## Cr$_3$Si/N-terminated diamond (111)
r2SCAN with HSE06 band edges results
remark: this method failed its lab check
n-type barrier height: 2.95 eV
p-type barrier height: 2.35 eV

## MoNiP (P$\bar{6}$2m), (0001) surface plane, top layer Mo$_3$P, then Ni$_3$P$_2$
DFT-r2SCAN results
work function φ: 4.55 eV

## Hf$_3$Ti$_2$As$_3$ (P6$_3$/mcm)
DFT-r2SCAN results
absorptive part ε$_2$ of the interband dielectric function averaged from 800 to 2500 nm: 37

## C4H6CdClN3O3S (No. 2)
r2SCAN+rVV10 results
Cl 3p orbital occupancy per atom: 5.7
chlorine 3p band centre (filled states only, valence band top at zero): -0.89 eV

## BaSrAu$_2$As$_2$ (Pmma)
r2SCAN+rVV10 results
computed band gap: 0.00 eV

## yttrium oxytungstate (Y$_2$WO$_6$) (P2/c)
DFT-HSE06 results
net magnetic moment μ: 0.00 μ_B/atom

## FeRuSi$_2$ (Pmma)
DFT-r2SCAN results
ħω_p (intraband, unscreened): 3.89 eV
minimum unscreened plasma energy over polarizations: 3.36 eV
energy of the lowest plasmon mode: 23.96 eV
total solar absorptance of an opaque surface: 51 %
visible light transmittance of a 10 nm film: 27 %
hyperbolic spectral bandwidth Δ(ħω): 0.00 eV

## alpha-rhombohedral boron
PET-OMat-S (machine-learned potential) results
lowest ω$_{opt}$(Γ) (< 0 if imaginary): 505.0 cm-1

## monolayer α-In2Se3 (tetrahedral In down) on Y(0001)
r2SCAN+rVV10 results
remark: the sheet didn't stay whole
unrelaxed interfacial cleavage energy: 5.56 J m-2
interfacial spacing: 1.92 Å
contact work function: 3.38 eV
vacuum-level shift ΔE$_{vac}$ upon sheet adsorption: 1.84 eV

## GdZnSn$_2$ (P4/nmm)
DFT-r2SCAN results
rate of change of the top mode's frequency with pressure: 4.1 cm-1/GPa
mode Grüneisen parameter γ(ω$_{max}$): 1.50
min. Grüneisen γ (modes ≥ 50 cm-1): 1.4
K: 63 GPa

## Pd$_2$Pt$_9$Ag (P4/mmm)
DFT-r2SCAN results
d ln μ/d ln V of the magnetic moment μ: 9.82
bulk modulus under hydrostatic loading: 240 GPa

## Rb4NaPu3O8 (C2/m)
r2SCAN+U results
computed band gap: 0.25 eV